Computed values

According to PBEsol, GeSi5C6 (space group P3m1) has a unit cell volume of 127.1 Å³ and a number of formula units Z of 1. At the r2SCAN level, MoSi4TaTi2 (space group Pmm2) shows a unit cell volume (8 atoms) of 119.6 Å³ and a volume per atom of 14.95 Å³.